Calculated properties

Task: estimate the HSE06 with spin–orbit coupling result for electrons in orthorhombic perovskite strontium zirconium oxide (Pnma, orthorhombic).
Answer: highest power factor over relaxation time (with a coefficient of at least 100 microvolt per K, 300 K) 12 ×10¹⁰ W/(m K² s)

Q: What does r2SCAN give for Cu₂CdSiSe₃S (Cm, monoclinic)?
A: The electrons per atom (filled shells, Cu 3d) is 9.8, the band centre from the valence band top (filled shells, Cu 3d) is -1.71 eV, the electrons per atom (filled shells, Cd 4d) is 10, the band centre from the valence band top (filled shells, Cd 4d) is -9.01 eV, the electrons per atom (filled shells, Si 3p) is 2.2 and the electrons per atom (filled shells, Se 4p) is 4.8.

Task: estimate the r2SCAN with HSE06 band edges result for WN/ZnTe (001) (remark: this method failed its lab check).
Answer: electron barrier 1.28 eV and hole barrier 0.67 eV

Q: What does r2SCAN+rVV10 give for MnVTe₄ (P2/m, monoclinic)?
A: The exfoliation energy is 23.9 meV/Å², the exfoliation energy is 101 meV/atom, the layer states at Fermi level is 0.30 per eV per atom, the layer work function is 5.10 eV and the layer net moment is 4.47 μB per formula unit.

Q: What does PET-OMAD-S (machine-learned potential) give for the (10-11) surface of CaZn2P2 (P-3m1) (6.1 Å film)?
A: The surface energy is 1.1 J/m².

Task: estimate the r2SCAN+rVV10 result for BaHgPaCl₆ (P-31c, trigonal).
Answer: energy above hull 146 meV/atom, cohesive energy 4.11 eV/atom, density 3.87 g/cm³ and formation energy with spin-orbit coupling -2.127 eV/atom

Q: What does PBEsol give for ZnSc₂SeS₃ (Cm, monoclinic) (with the lattice vectors of ZnGa₂SeS₃)?
A: The lowest optical phonon at the zone centre (negative if imaginary) is 53.48 cm⁻¹, the mean electronic relative permittivity is 7.208 and the long-wavelength refractive index (mean over directions) is 2.685.

Q: What does r2SCAN give for IO2F (P212121)?
A: The powder d is 5.91 pm/V, the largest d with pump and harmonic polarised alike is 8.07 pm/V and the Miller ratio is 0.196 pm/V.